Calculated properties

At the r2SCAN level, Y2CTe (#194) shows a mean Bader atomic volume of yttrium of 15.2 Å³, a mean Bader atomic volume of carbon of 22.8 Å³ and a mean Bader atomic volume of tellurium of 36.6 Å³.